Simulation summary

β-Al0.5In0.25Ga1.25O3/β-AlGaO3 interface, strained to β-Ga2O3 (−201) by a dielectric-dependent hybrid with spin–orbit coupling -> CBO (second layer − the first layer) 0.522 eV, calculated Eg(first layer) 5.183 eV, calculated Eg(second layer) 6.054 eV
BaLaZn2 (space group P4/mmm) by r2SCAN -> unscreened intraband plasma energy 4.07 eV, lowest of the three principal unscreened plasma energies 3.28 eV, lowest plasmon energy ħω_pl 9.40 eV, −ε1/ε2 at 633 nm 0.29, solar energy absorption of an opaque layer 38 %, luminous transmittance T_lum for a 10 nm thin film 27 %
SnSe2 (space group I-42d), -3% uniaxial strain along [110] by vdW-DF2 (remark: doubtful: it relaxed to a cell whose proportions differ from the given one's by over 8%) -> elastic strain energy 1.319 meV per atom, applied uniaxial stress (σ > 0 for tension) -0.434 GPa
Rb2NaUI6 (space group P21/c) by r2SCAN+U -> average atomic basin volume of rubidium from Bader analysis 31.3 Å^3, average atomic basin volume of sodium from Bader analysis 10.5 Å^3, average atomic basin volume of uranium from Bader analysis 24.3 Å^3, average atomic basin volume of iodine from Bader analysis 57.8 Å^3